First-principles data

W₃As₂O₁₂ (P2₁/c, monoclinic) was studied in DFT-HSE06, where its cell volume V equals 1013 Å³ and its number of formula units Z equals 4.
Zr₃NiC₄ (Immm, orthorhombic) was studied in DFT-r2SCAN, where its conventional cell volume (Z = 2) equals 185.1 Å³.
ZrTi₃NbN₅ (I4mm, tetragonal) was studied in LAK, where its unit cell volume (20 atoms) equals 213.1 Å³.
PaHfS4 (C2/m) was studied in r2SCAN+rVV10, where its volume of the unit cell equals 297.2 Å³ and its number of atoms in the cell equals 12.
Within r2SCAN+rVV10, 3R-NbS₂ is found to have a conventional cell volume (hexagonal axes, 9 atoms) of 177.6 Å³.
Within DFT-r2SCAN, Sn₃C₂Ge (Cm, monoclinic) is found to have a unit cell volume of 473.9 Å³ and a number of formula units Z of 4.
KLaTi₂O₆ (C2/m, monoclinic) was studied in MACE-MPA-0 (machine-learned potential), where its volume of the unit cell equals 344.8 Å³ and its number of formula units Z equals 2.
Within r2SCAN+rVV10, Be₂(BO₃)(OH)·H₂O (P1, triclinic) is found to have a cell volume of 88.77 Å³ and a number of formula units Z of 1.
Within DFT-PBE, OsSeS (P2₁3, cubic) is found to have a volume of the conventional unit cell (Z = 4) of 198.8 Å³ and a volume per atom of 16.57 Å³.
ScNiC₂ (Amm2, orthorhombic) was studied in PET-OMAD-S (machine-learned potential), where its cell volume V equals 83.17 Å³ and its number of formula units Z equals 2.
Within DFT-r2SCAN, PdCrTe2 (P-3m1) is found to have a unit-cell volume (4 atoms) of 88.24 Å³.
InGaAsP (P1, triclinic) was studied in DFT-PBEsol, where its unit-cell volume equals 604.1 Å³, its number of formula units Z equals 6 and its volume per atom equals 25.17 Å³.
TaAlN₂ (P6̄, hexagonal) was studied in SevenNet-0 (machine-learned potential), where its cell volume (Z = 3) equals 126.4 Å³.
Within DFT-HSE06, half-Heusler ZrNiGe (F-43m) is found to have a volume of the conventional unit cell (Z = 4) of 199.4 Å³.
Sr₂HgSn (Fm3̄m, cubic) was studied in DFT-r2SCAN, where its unit cell volume equals 522.7 Å³ and its number of atoms in the cell equals 16.
Sn2ZnO3 (Cmm2) was studied in SevenNet-0 (machine-learned potential) (remark: doubtful: it relaxed to a cell whose proportions differ from the given one's by over 8%), where its unit cell volume equals 510.0 Å³ and its number of formula units Z equals 4.